First-principles data

Compound; Symmetry; Case; Method; Remark; Result
Cr₅PoTe₄; I4/m, #87; -; r2SCAN meta-GGA; -; formation energy -0.31 eV/atom
InSeO₃Cl; Pbca, #61; -; r2SCAN+rVV10; -; "highest phonon frequency 892 cm-1; highest longitudinal phonon frequency at gamma 892 cm-1; mean phonon frequency 314 cm-1; Debye temperature of the mean phonon frequency 602 K; widest phonon gap 86 cm-1; zero point energy 58.3 meV/atom"
VTa₅Sb₂; P4̄m2, #115; -; r2SCAN meta-GGA; -; states at Fermi level with spin-orbit coupling 0.28 per eV per atom
Ga₂PdTm; Cmcm, #63; -; r2SCAN meta-GGA; metallic, and in good metals electrons carry most of the heat; "bulk over shear modulus 1.98; longitudinal sound speed 4.41 km/s; transverse sound speed 2.42 km/s; mean sound speed 2.70 km/s; Debye temperature 308 K; minimum lattice thermal conductivity 0.76 W/(m K)"
Mn3Cr(PO4)6; R3; -; r2SCAN+U; -; "other spins edge below the valence band top 0.04 eV; other spins edge above the conduction band bottom 1.11 eV"
CaNi5Sb3; Cmcm; -; r2SCAN meta-GGA; -; "electrons per atom (filled shells, Ni 3d) 9.0; band centre from the Fermi level (filled shells, Ni 3d) -1.94 eV; electrons per atom (filled shells, Sb 5s) 1.6; band centre from the Fermi level (filled shells, Sb 5s) -10.51 eV; electrons per atom (filled shells, Sb 5p) 3.9; band centre from the Fermi level (filled shells, Sb 5p) -4.17 eV"
(112̄0)-oriented TaCu₃Te₃Se surface; R3m, #160; top layer Te, then half a plane of Cu and CuTaTeSe, from the bulk band edges; r2SCAN+rVV10; -; surface electron affinity 3.27 eV
YBaRbCl₆; P3̄1c, #163; -; HSE06 hybrid DFT; -; theoretical band gap 6.65 eV
ScSi4B18C; C2/m; -; r2SCAN meta-GGA; -; "rms displacement along one axis at 0 K (Sc) 0.054 Å; rms displacement along one axis at 0 K (Si) 0.043 Å; rms displacement along one axis at 0 K (B) 0.051 Å; rms displacement along one axis at 0 K (C) 0.047 Å"
RhInSn3; C2/m; -; r2SCAN meta-GGA; -; "plasma frequency 4.34 eV; rms Fermi velocity 7.22 ×10⁵ m/s; resistivity times mean free path 19.6 ×10⁻¹⁶ Ω m²; lowest plasma frequency 4.03 eV; highest plasma frequency 4.53 eV; resistivity times mean free path along best axis 17.9 ×10⁻¹⁶ Ω m²"
In₃Ag₂Hf₃; Immm, #71; -; r2SCAN meta-GGA; -; "plasma frequency 3.61 eV; rms Fermi velocity 5.07 ×10⁵ m/s; resistivity times mean free path 20.2 ×10⁻¹⁶ Ω m²; lowest plasma frequency 2.72 eV; highest plasma frequency 4.41 eV; resistivity times mean free path along best axis 14.4 ×10⁻¹⁶ Ω m²"
VAlLa₃Se₇; P6₃, #173; -; r2SCAN+rVV10; -; mean electron effective mass 4.20 m_e